formula & space group & theory & remark & result \\
\hline
tetragonal magnesium gallium sulfide & I-4 & DFT (r2SCAN) & signs depend on the cell's orientation & piezoelectric stress coefficient (e14) -0.16 C/m²; piezoelectric stress coefficient (e15) -0.02 C/m²; piezoelectric stress coefficient (e31) -0.05 C/m²; piezoelectric stress coefficient (e36) -0.26 C/m² \\
trigonal ZnScNpO6 (zinc scandium neptunium oxide) & P-31c & r2SCAN with spin–orbit coupling & - & valence spin splitting 0.00 meV; valence spin splitting coefficient α 0.00 eV Å; conduction spin splitting 0.00 meV; conduction spin splitting coefficient α 0.00 eV Å \\
monoclinic ditin pyrophosphate & C2/c & r2SCAN+rVV10 & - & electrons per atom (filled shells, Sn 5s) 1.6; band centre from the valence band top (filled shells, Sn 5s) -4.28 eV; electrons per atom (filled shells, Sn 5p) 1.2; band centre from the valence band top (filled shells, Sn 5p) -4.37 eV; electrons per atom (filled shells, P 3p) 1.1; band centre from the valence band top (filled shells, P 3p) -6.91 eV \\
BiNiF5 & C2/c & r2SCAN+U & - & sizes of spin moments (with spin-orbit coupling, Ni) 1.74 μB \\